{"formula": "orthorhombic Cu9Al27As17NSe18", "sg": "#25", "xc": "r2SCANh", "cell volume [Å³]": 1562, "number of atoms in the cell": 72}
{"formula": "trigonal InCrTeO6", "sg": "#163", "xc": "r2SCAN+U", "cell volume (18 atoms) [Å³]": 206.1, "volume per atom [Å³]": 11.45}
{"formula": "monoclinic C5H4ClNO2", "sg": "#14", "xc": "r2SCAN+rVV10", "cell volume [Å³]": 554.3, "number of atoms in the cell": 52, "volume per atom [Å³]": 10.66}
{"formula": "tetragonal Sr4SbBiO", "sg": "#107", "xc": "r²SCAN", "cell volume [Å³]": 440.5, "number of atoms in the cell": 14, "volume per atom [Å³]": 31.46}
{"formula": "B3SbP2", "sg": "Cc", "xc": "GGA-PBE", "cell volume [Å³]": 327.4, "number of atoms in the cell": 24, "volume per atom [Å³]": 13.64}
{"formula": "triclinic Nd2Mo4O15", "sg": "#2", "xc": "HSE06", "cell volume (63 atoms) [Å³]": 1005}
{"formula": "YCBr", "sg": "C2/m", "xc": "vdW-DF-cx", "cell volume [Å³]": 254.4, "number of atoms in the cell": 12}
{"formula": "rhombohedral Rb4LaU3Te8", "sg": "#166", "xc": "r2SCAN+rVV10", "cell volume (hexagonal axes) [Å³]": 1889, "number of formula units Z": 3}
{"formula": "hexagonal YCdSi", "sg": "#189", "xc": "GGA-PBEsol", "cell volume [Å³]": 186.3, "number of formula units Z": 3}
{"formula": "spinel zinc gallate", "xc": "PET-OMAD-S (machine-learned potential)", "cell volume (56 atoms) [Å³]": 581.3, "volume per atom [Å³]": 10.38}
{"formula": "rhombohedral Sr3Ca5Ni2S12", "sg": "#155", "xc": "PET-OMat-S (machine-learned potential)", "cell volume (hexagonal axes) [Å³]": 1463, "number of formula units Z": 3}
{"formula": "trigonal InAl5As4P2", "sg": "#156", "xc": "r²SCAN", "cell volume [Å³]": 274.9, "number of formula units Z": 1}
{"formula": "monoclinic Na4EuSi2Se6", "sg": "#5", "xc": "r2SCAN+rVV10", "cell volume (26 atoms) [Å³]": 640.9, "volume per atom [Å³]": 24.65}
{"formula": "monoclinic Ba31TmO31N", "sg": "#12", "xc": "r2SCAN0", "cell volume (Z = 2) [Å³]": 2665, "volume per atom [Å³]": 20.82}
{"formula": "rhombohedral TlBiCu2Cl6", "sg": "#148", "xc": "r2SCAN+rVV10", "cell volume (hexagonal axes, 30 atoms) [Å³]": 839.7}
{"formula": "monoclinic Cu2GaGePS3", "sg": "#8", "xc": "r²SCAN", "cell volume [Å³]": 298.7, "number of atoms in the cell": 16}